With r2SCAN, we obtain for Pd4TiHf (space group C2/m) a shortest Ti–Pd bond length of 2.68 angstrom and a shortest Hf–Pd bond length of 2.77 angstrom.